Calculations on YCu4Al [Cmmm] with r2SCAN yield an elastic constant (C44) of 52.0 GPa, an elastic constant (C55) of 63.1 GPa and an elastic constant (C66) of 50.7 GPa.